Simulation summary

Compound	Space group	System	Theory	Frequency at which the normalised accumulated lattice thermal conductivity reaches 50% [cm⁻¹]	Frequency at which the normalised accumulated lattice thermal conductivity reaches 90% [cm⁻¹]
spinel Tm2MgSe4	-	absolute temperature 600 K	r2SCAN+rVV10	28	76
VMoO5	P4/n	at 300 K	r2SCAN+U+rVV10	62	241